orthorhombic Ca2O6SnZr [Pmm2] by PBE => unit cell volume (Z = 1) 141.3 Å³
orthorhombic AsCa3O6 [Cmc2_1] by r2SCAN => unit cell volume (40 atoms) 564.8 Å³, volume per atom 14.12 Å³
orthorhombic As4CeZr [Pmn2_1] by r2SCAN => unit cell volume 252.8 Å³, number of atoms in the cell 12
orthorhombic La2MgO4 [Imma] by r2SCAN => unit cell volume 443.9 Å³, number of formula units Z 4, volume per atom 15.85 Å³
tetragonal CoCsSn4 [I4/mcm] by PBE => unit cell volume 759.4 Å³, number of atoms in the cell 24
rhombohedral Cl6CuPa [R3] by r2SCAN => unit cell volume (hexagonal axes, Z = 3) 648.5 Å³
cubic GePb [F-43m] by r2SCAN+rVV10 => unit cell volume 254.2 Å³, number of formula units Z 4
rhombohedral S3Se2Zn5 [R3m] by PBEsol => unit cell volume (hexagonal axes) 613.2 Å³, number of atoms in the cell 30, volume per atom 20.44 Å³
BaSrPd2Ga2Sn4 [Amm2] by PET-OMat-S (machine-learned potential) => unit cell volume 510.3 Å³, number of formula units Z 2
Eu2MgZnAl6 [C222] by PET-OMat-S (machine-learned potential) => unit cell volume 433.6 Å³, number of atoms in the cell 20, volume per atom 21.68 Å³
rock-salt PbSe [Fm-3m] by PET-OMat-S (machine-learned potential) => unit cell volume 240.4 Å³, number of atoms in the cell 8
triclinic KSbSe2 [P-1] by PBEsol => unit cell volume 480.8 Å³, number of formula units Z 4
CdZn2S2Se [I-4m2] by Stillinger-Weber (force field) => unit cell volume 270.7 Å³, number of atoms in the cell 12, volume per atom 22.55 Å³
rhombohedral Au2Ga2Ni3 [R-3m] by PET-OMat-S (machine-learned potential) => unit cell volume (hexagonal axes) 301.3 Å³, number of atoms in the cell 21
monoclinic BaBr4Pb [P2_1/m] by r2SCAN+rVV10 => unit cell volume (12 atoms) 382.7 Å³
orthorhombic Co6In5Zn [Cmmm] by r2SCAN => unit cell volume (24 atoms) 355.2 Å³, volume per atom 14.80 Å³
K2NiF4-type Rb2MgF4 [I4/mmm] by PET-MAD-S 1.6 (machine-learned potential) => unit cell volume 226.1 Å³, number of atoms in the cell 14
L12 Ag3Au by PBE => unit cell volume 71.17 Å³, number of atoms in the cell 4
Ga2Al3PSb3As [C2] by HSE06 => unit cell volume 1037 Å³, number of formula units Z 4, volume per atom 25.92 Å³
Cs2ZnF5 [P4/mmm] by LDA => unit cell volume (8 atoms) 151.1 Å³, volume per atom 18.89 Å³
tetragonal lanthanum diiodide [I4/mmm] by r2SCAN+D3(BJ) => unit cell volume (Z = 2) 217.6 Å³, volume per atom 36.26 Å³
SrGeF6 [R-3m] by PBEsol+U => unit cell volume (hexagonal axes, 24 atoms) 299.1 Å³
Sr2ZrTiO6 [P4/mmm] by MACE-MPA-0 (machine-learned potential) => unit cell volume 134.9 Å³, number of atoms in the cell 10, volume per atom 13.49 Å³
orthorhombic AgAsNa2 [Cmcm] by r2SCAN+rVV10 => unit cell volume (16 atoms) 356.5 Å³, volume per atom 22.28 Å³
tetragonal CdInRh2 [P4/mmm] by r2SCAN => unit cell volume (Z = 1) 65.24 Å³
BaSn2O3 [Imma] by r2SCAN => unit cell volume 515.9 Å³, number of atoms in the cell 24
orthorhombic CuO2Sr [Cmmm] by PBEsol => unit cell volume (8 atoms) 103.4 Å³
stannite Cu2GeTe4Zn by PW91 => unit cell volume 446.3 Å³, number of atoms in the cell 16, volume per atom 27.89 Å³
orthorhombic CoSc6Zn5 [Immm] by PBEsol => unit cell volume 416.9 Å³, number of formula units Z 2
monoclinic BaO9Te3 [P2_1/m] by HSE06 => unit cell volume (Z = 2) 379.3 Å³, volume per atom 14.59 Å³
orthorhombic B7InN8 [Amm2] by PBE+D3(BJ) => unit cell volume (32 atoms) 321.4 Å³
Cr3In2 [R-3m] by PET-OMat-S (machine-learned potential) => unit cell volume (hexagonal axes) 492.5 Å³, number of atoms in the cell 30